Calculated properties

Y2Se3 (R-3c) was studied in HSE06, where its conventional cell volume (hexagonal axes) equals 860.8 Å³ and its number of formula units Z equals 6.
ZrAs2 (Pnma) was studied in r2SCAN, where its conventional cell volume equals 230.5 Å³ and its number of formula units Z equals 4.
SrLa₃Te₄ (Pm-3m) was studied in r2SCAN, where its conventional cell volume equals 278.5 Å³ and its number of atoms in the cell equals 8.
Within PBE, YTa₄Se₄S₄ (F-43m) is found to have a conventional cell volume (52 atoms) of 1208 Å³.
Ba3Sc2O7 (I4/mmm) was studied in PBEsol, where its conventional cell volume (24 atoms) equals 367.5 Å³ and its volume per atom equals 15.31 Å³.
Within revPBE+D3, LaRhO3 (Pnma) is found to have a conventional cell volume (20 atoms) of 250.6 Å³.
Within r2SCAN, BeHg3Se2Te2 (Cmm2) is found to have a conventional cell volume of 462.4 Å³ and a number of formula units Z of 2.
AgCd₂AlTe₄ (I-42m) was studied in TPSSh, where its conventional cell volume equals 531.8 Å³, its number of atoms in the cell equals 16 and its volume per atom equals 33.24 Å³.
Fe₃CoPdAu (Amm2) was studied in PBE, where its conventional cell volume equals 161.1 Å³ and its number of formula units Z equals 2.
Within HSE06, Sc₂AlSiSe₄ (P-3m1) is found to have a conventional cell volume of 437.6 Å³, a number of formula units Z of 2 and a volume per atom of 27.35 Å³.
PrMg₂PdSn (I4/mmm) was studied in r2SCAN, where its conventional cell volume equals 458.2 Å³ and its number of atoms in the cell equals 20.
Fe₅Co₄Mn (P4/mmm) was studied in PBEsol, where its conventional cell volume (Z = 1) equals 109.2 Å³.
Ru₃Si (P4/mmm) was studied in r2SCAN, where its conventional cell volume equals 51.96 Å³ and its number of formula units Z equals 1.
Within r2SCAN, cubic ZrN is found to have a conventional cell volume (8 atoms) of 96.57 Å³.
Within r2SCAN+rVV10, ordered Sb₂Se₁.₅S₁.₅ (P2₁/m) is found to have a conventional cell volume of 528.0 Å³ and a number of atoms in the cell of 20.
Within SevenNet-l3i5 (machine-learned potential), Mg₂CdZnO₄ (C2/m) is found to have a conventional cell volume of 172.6 Å³ and a number of formula units Z of 2.
Within PET-OMat-S (machine-learned potential), CaPt₂ZnGa (P4/nmm) is found to have a conventional cell volume of 189.7 Å³, a number of atoms in the cell of 10 and a volume per atom of 18.97 Å³.
rocksalt YS was studied in r2SCAN+rVV10, where its conventional cell volume (Z = 4) equals 167.1 Å³.
Within r2SCAN+rVV10, KSr₂Cl₅ (I4/mcm) is found to have a conventional cell volume (Z = 4) of 856.6 Å³ and a volume per atom of 26.77 Å³.
Within PET-OMat-S+D3(BJ) (machine-learned potential), MgSc₂Se₄ (R-3m) is found to have a conventional cell volume (hexagonal axes, 21 atoms) of 559.4 Å³ and a volume per atom of 26.64 Å³.
Within SevenNet-0 (machine-learned potential), ordered Hf₀.₅Zr₀.₅SiO₄ (Cm) is found to have a conventional cell volume of 298.6 Å³ and a number of atoms in the cell of 24.
Within PBEsol, Mg₂Zn₂SO₃ (Cm) is found to have a conventional cell volume of 217.5 Å³ and a number of atoms in the cell of 16.
LiPd2In4 (P4/mmm) was studied in r2SCAN, where its conventional cell volume equals 135.5 Å³, its number of atoms in the cell equals 7 and its volume per atom equals 19.36 Å³.
Within EAM (force field), Co₂FeNi₆ (C2/m) is found to have a conventional cell volume (Z = 2) of 198.4 Å³.
Within SevenNet-l3i5 (machine-learned potential), Fe₂C (I4/mcm) is found to have a conventional cell volume (Z = 4) of 104.5 Å³.
Within optB88-vdW, CaZn₄Si₃ (P4/mmm) is found to have a conventional cell volume of 143.1 Å³ and a number of atoms in the cell of 8.
Within r2SCAN, hexagonal Ho₂O₃ is found to have a conventional cell volume (5 atoms) of 65.90 Å³.
CuInSn (R-3m) was studied in PET-OMat-S (machine-learned potential), where its conventional cell volume (hexagonal axes) equals 400.0 Å³ and its number of formula units Z equals 6.
MoO₂F₂ (R32) was studied in r2SCAN, where its conventional cell volume (hexagonal axes, 45 atoms) equals 763.2 Å³.
LaAuN (P4/nmm) was studied in PBEsol, where its conventional cell volume (6 atoms) equals 106.3 Å³.
Y₄Si₅Ge (C2/m) was studied in PBEsol, where its conventional cell volume equals 392.2 Å³ and its number of formula units Z equals 2.
TiNi₄P₂ (P4₂/mnm) was studied in PBEsol, where its conventional cell volume equals 159.6 Å³ and its number of atoms in the cell equals 14.